DFT results

crystal & space group & functional & remark & result \\
\hline
CaPd$_{2}$P$_{2}$ & I4/mmm & r2SCAN meta-GGA & - & volume of the conventional unit cell 166.6 Å³; number of atoms in the cell 10 \\
InAlB2P4 & Pm & r2SCAN meta-GGA & - & unit cell volume (8 atoms) 137.0 Å³; volume per atom 17.13 Å³ \\
K$_{2}$AuH$_{4}$ & I4/mmm & r2SCAN meta-GGA & - & unit cell volume (14 atoms) 269.9 Å³ \\
In$_{2}$AlGa$_{2}$As$_{4}$Bi & C222$_{1}$ & r2SCAN meta-GGA & - & volume of the unit cell 1071 Å³; number of atoms in the cell 40 \\
TlInZr$_{2}$O$_{6}$ & Amm2 & MACE-MPA-0 (machine-learned potential) & - & unit cell volume (20 atoms) 421.3 Å³ \\
TiAu$_{4}$ & I4/mmm & HSE06 hybrid DFT & doubtful: it relaxed to a cell whose proportions differ from the given one's by over 8% & unit-cell volume 185.1 Å³; number of atoms in the cell 10; volume per atom 18.51 Å³ \\
Th4Ge3Bi & R-3m & r2SCAN+rVV10 & - & cell volume (hexagonal axes, Z = 3) 705.4 Å³ \\
V$_{5}$Ta & P$\bar{6}$2m & PET-OMAD-S (machine-learned potential) & - & volume of the unit cell 85.12 Å³; number of formula units Z 1 \\
PdAu$_{2}$Sn$_{4}$ & C2/m & DFT (PBEsol) & - & unit cell volume (14 atoms) 315.7 Å³ \\
Ca$_{2}$MoO$_{4}$ & I4/mmm & PET-OMat-S (machine-learned potential) & - & volume of the conventional unit cell (14 atoms) 192.6 Å³ \\
EuSn(BO3)2 & R-3 & r2SCAN meta-GGA & - & unit cell volume (hexagonal axes) 357.3 Å³; number of atoms in the cell 30; volume per atom 11.91 Å³ \\
V$_{6}$WGe & Pm$\bar{3}$ & r2SCAN+SOC & - & unit cell volume 109.5 Å³; number of atoms in the cell 8 \\